DFT results

- CsPbBiTe3 (space group P21/m): r2SCAN+rVV10 mean atoms-in-molecules (AIM) charge on Cs 0.77 e, mean atoms-in-molecules (AIM) charge on Pb 0.48 e, mean atoms-in-molecules (AIM) charge on Bi 0.87 e, mean atoms-in-molecules (AIM) charge on Te -0.71 e
- Li₂CoCl₄ (space group P2/m): r2SCAN+U mean atoms-in-molecules (AIM) charge on Li 0.92 e, mean atoms-in-molecules (AIM) charge on Co 1.27 e, mean atoms-in-molecules (AIM) charge on Cl -0.77 e
- La₄AgAuN (space group Cmcm): r²SCAN mean atoms-in-molecules (AIM) charge on La 1.38 e, mean atoms-in-molecules (AIM) charge on Ag -1.71 e, mean atoms-in-molecules (AIM) charge on Au -1.98 e, mean atoms-in-molecules (AIM) charge on N -1.82 e
- La₅TaN₆ (space group C2/m): r²SCAN mean atoms-in-molecules (AIM) charge on La 1.64 e, mean atoms-in-molecules (AIM) charge on Ta 2.45 e, mean atoms-in-molecules (AIM) charge on N -1.78 e
- MgNiMnO(PO4)2 (space group Pnma): r2SCAN+U mean atoms-in-molecules (AIM) charge on Mg 1.80 e, mean atoms-in-molecules (AIM) charge on Ni 1.42 e, mean atoms-in-molecules (AIM) charge on Mn 2.05 e, mean atoms-in-molecules (AIM) charge on P 3.88 e, mean atoms-in-molecules (AIM) charge on O -1.45 e
- NaTl₂Sc₃F₁₂ (space group R-3m): r²SCAN mean atoms-in-molecules (AIM) charge on Na 0.92 e, mean atoms-in-molecules (AIM) charge on Tl 0.90 e, mean atoms-in-molecules (AIM) charge on Sc 2.25 e, mean atoms-in-molecules (AIM) charge on F -0.79 e
- W₂CrAl (space group Immm): r²SCAN mean atoms-in-molecules (AIM) charge on W -0.73 e, mean atoms-in-molecules (AIM) charge on Cr 0.17 e, mean atoms-in-molecules (AIM) charge on Al 1.29 e
- Cr₃GeN (space group Cmcm): r²SCAN mean atoms-in-molecules (AIM) charge on Cr 0.90 e, mean atoms-in-molecules (AIM) charge on Ge -1.04 e, mean atoms-in-molecules (AIM) charge on N -1.65 e